1. Mn$_{2}$Ti$_{3}$O$_{8}$ in #12: HSE06 unit cell volume (Z = 2) 292.2 Å³
2. Ru$_{4}$GaAl$_{4}$Ge in #25: r2SCAN unit cell volume (20 atoms) 271.8 Å³